compound & method & valence band offset of the film with respect to the substrate [eV] & conduction band offset of the film with respect to the substrate [eV] \\
\hline
P42/mnm MnO2(110) on Pca21 PtGeSe(010) & r²SCAN+rVV10 with HSE06 band edges & -1.23 & -0.35 \\